| Crystal | Symmetry | Functional | Result |
|---|---|---|---|
| BaMo<sub>3</sub>Te<sub>3</sub> | No. 176 | r2SCAN+rVV10 | unit cell volume 363.2 Å³; number of formula units Z 2 |
| A15 V3As | Pm-3n | revTPSS | unit cell volume (Z = 2) 102.7 Å³; volume per atom 12.83 Å³ |
| BaGaGe<sub>5</sub> | No. 119 | DFT-r2SCAN | conventional cell volume (14 atoms) 349.6 Å³; volume per atom 24.97 Å³ |
| rock-salt praseodymium phosphide | - | LAK | volume of the conventional unit cell (Z = 4) 216.0 Å³ |